Simulation summary

Calculations on CuGaPt₂ in P4/mmm with LDA yield a unit cell volume of 54.02 Å³ and a number of formula units Z of 1.
With r²SCAN, we obtain for Fe₂Mn₅S₈ in P2 a cell volume V of 319.5 Å³ and a number of formula units Z of 1.
Calculations on CrGaTa₃V₃ in R3 with GGA-PBEsol yield a unit cell volume (hexagonal axes) of 353.2 Å³, a number of atoms in the cell of 24 and a volume per atom of 14.72 Å³.
Calculations on PdPtScZn in I-4m2 with GGA-PBEsol yield a volume of the conventional unit cell (8 atoms) of 122.5 Å³.
Calculations on CaAlPO in P63mc with SOGGA11 yield a unit cell volume (Z = 2) of 145.6 Å³ and a volume per atom of 18.20 Å³.
Calculations on CHfN₅Ti₅ in P3m1 with HSE03 yield a unit cell volume (12 atoms) of 117.9 Å³.
Calculations on InVW in P3m1 with GGA-PBEsol yield a unit cell volume of 48.34 Å³ and a number of atoms in the cell of 3.
Calculations on MoN₂Y in Pnma with r²SCAN yield a volume of the conventional unit cell (Z = 4) of 192.0 Å³.
With r²SCAN, we obtain for Al₃GaLi₄O₈ in P1 a unit cell volume of 163.5 Å³ and a number of atoms in the cell of 16.
With r²SCAN, we obtain for GeSb₂Sc₆Te₃ in C2/m a unit cell volume of 596.6 Å³ and a number of atoms in the cell of 24.
With PET-MAD-S 1.6+D3(BJ) (machine-learned potential), we obtain for InRhF6 in R-3 a conventional cell volume (hexagonal axes) of 303.9 Å³, a number of atoms in the cell of 24 and a volume per atom of 12.66 Å³.
Calculations on AlAsInP in P-4m2 with LDA yield a cell volume V (8 atoms) of 188.2 Å³ and a volume per atom of 23.52 Å³.
With r²SCAN, we obtain for AlAuLa in P6₃/mmc a conventional cell volume (12 atoms) of 289.2 Å³.
With r²SCAN+rVV10, we obtain for Co₂Ge₄IrNi in Pm a unit cell volume of 109.3 Å³ and a number of atoms in the cell of 8.
With GGA-PBEsol, we obtain for CoIr₂Ni₃Si₆ in P4mm a unit cell volume of 145.7 Å³ and a number of formula units Z of 1.
With GGA-PBE, we obtain for C₂HfSi in P6₃mc a cell volume V (8 atoms) of 107.1 Å³.